With r²SCAN, we obtain for LaMnNi4 [P-6m2] a cell volume V of 88.32 Å³ and a number of atoms in the cell of 6.
Calculations on Na2AgCl3 [Immm] with r²SCAN yield a cell volume V of 261.3 Å³ and a number of formula units Z of 2.
With HSE, we obtain for Cd4ZnSeTe4 [I-4m2] a cell volume V of 654.1 Å³, a number of formula units Z of 2 and a volume per atom of 32.71 Å³.
Calculations on Cs2K2Mg4Bi3Sb [I4mm] with HSE yield a cell volume V of 877.2 Å³ and a number of formula units Z of 2.
With GGA-PBEsol, we obtain for Pb [Fm-3m] a cell volume V of 120.2 Å³ and a number of atoms in the cell of 4.
Calculations on SrZn2N2 [P-3m1] with GGA-PBE yield a cell volume V (5 atoms) of 69.38 Å³.
With r²SCAN, we obtain for LiSrNb2O6F [I-4m2] a cell volume V (22 atoms) of 297.4 Å³.
Calculations on CoPtAl2 [Pmc2_1] with SevenNet-0 (machine-learned potential) (remark: doubtful: it relaxed to a cell whose proportions differ from the given one's by over 8%) yield a cell volume V of 108.2 Å³, a number of formula units Z of 2 and a volume per atom of 13.52 Å³.
Calculations on Nb8Mo [I4/mmm] with PET-OMat-S (machine-learned potential) yield a cell volume V of 323.5 Å³ and a number of atoms in the cell of 18.
Calculations on Hf3ZrO8 [P-4m2] with r²SCAN+rVV10 yield a cell volume V of 131.0 Å³ and a number of atoms in the cell of 12.
Calculations on InB3Sb2As2 [Amm2] with HSE12s yield a cell volume V (16 atoms) of 306.1 Å³.
Calculations on SrSc2Ni9 [R-3m] with r²SCAN yield a cell volume V (hexagonal axes) of 490.7 Å³ and a number of atoms in the cell of 36.
Calculations on TiCrN [P4/nmm] with r²SCAN+rVV10 yield a cell volume V (6 atoms) of 61.31 Å³ and a volume per atom of 10.22 Å³.
Calculations on Na2PbSnCl6 [R3] with PET-OMAD-S (machine-learned potential) yield a cell volume V (hexagonal axes) of 843.0 Å³, a number of atoms in the cell of 30 and a volume per atom of 28.10 Å³.
With r²SCAN, we obtain for A15 Zr3Au [Pm-3n] a cell volume V (Z = 2) of 167.3 Å³.
With GGA-PBEsol, we obtain for InAlSe2 [P-1] a cell volume V of 206.9 Å³ and a number of formula units Z of 2.